Computed values

Task: estimate the r2SCAN+rVV10 result for Tl3AtBr2 (Immm, #71).
Answer: energy above hull 40 meV/atom, density 7.04 g/cm³ and formation energy with spin-orbit coupling -0.690 eV/atom

Q: What does r2SCAN meta-GGA give for SrMg2ReN4 (Pmn21)?
A: The volume is 15 Å³ per atom.